DFT results

At the r²SCAN level, In2Ga2AsP3 (P3m1) shows a volume of the conventional unit cell of 188.7 Å³, a number of atoms in the cell of 8 and a volume per atom of 23.59 Å³.

According to PET-OMAD-S+D3(BJ) (machine-learned potential), GeHf3O8 (P312) has a unit cell volume of 629.6 Å³ and a number of atoms in the cell of 24.

According to DFT-LDA, KTlI2 (R3m) has a cell volume V (hexagonal axes) of 471.6 Å³ and a number of formula units Z of 3.

At the PET-MAD-S 1.6 (machine-learned potential) level, La2ZnCdSi2 (C2) shows a unit cell volume of 286.0 Å³, a number of atoms in the cell of 12 and a volume per atom of 23.84 Å³.

At the r²SCAN level, Ga4Si (I41/a) shows a conventional cell volume (20 atoms) of 376.6 Å³.

According to GGA-PBEsol, CdZn2Se3 (Imm2) has a unit cell volume of 289.4 Å³ and a number of atoms in the cell of 12.

At the SevenNet-0 (machine-learned potential) level, InGaAl2O6 (P1) shows a cell volume V (10 atoms) of 111.2 Å³.

According to SevenNet-l3i5 (machine-learned potential), SiPtO4 (I41md) has a unit-cell volume (24 atoms) of 233.8 Å³.

At the r²SCAN level, CuSiO (C2) shows a unit cell volume (138 atoms) of 1914 Å³.

According to GFN1-xTB (tight binding), InGa2Al3As6 (P3m1) has a cell volume of 275.3 Å³, a number of atoms in the cell of 12 and a volume per atom of 22.94 Å³.

At the PBEsol+SOC level, Bi (Fm-3m) shows a volume of the unit cell of 123.4 Å³ and a number of atoms in the cell of 4.

At the SevenNet-0 (machine-learned potential) level, WCo2Ni (I4/mmm) shows a conventional cell volume of 94.77 Å³ and a number of atoms in the cell of 8.